| Compound | Symmetry | Method | Formation energy relative to the convex hull [meV atom⁻¹] | Crystal binding energy relative to isolated atoms [eV/atom] | Total density of states (TDOS) at E_F [per eV per atom] | Bare Sommerfeld coefficient [mJ/(mol K²)] | Density ρ [g/cm3] | Heat of formation with spin-orbit effects included [eV/atom] |
|---|---|---|---|---|---|---|---|---|
| HfTi3C2 | P-3m1 | r2SCAN | 67 | 6.63 | 0.65 | 9.12 | 6.79 | -0.695 |